First-principles data

[QSGW with the vertex] CdS2Zn (space group P-4m2, no. 115): Eg (QSGW with vertex corrections) = 3.00 eV, Eg^dir (QSGW + vertex) = 3.00 eV